DFT results

crystal, symmetry, functional, coefficient of the T-linear term in the electronic heat capacity [mJ/(mol K²)]
Cr3Ni, Pm-3n, PBEsol+DMFT, 18.604